Q: What does r²SCAN+rVV10 give for Bi2In3La (C2/c)?
A: The nearest-neighbour In–In distance is 3.01 Å, the NN In–Bi separation is 3.03 Å and the NN La–In separation is 3.36 Å.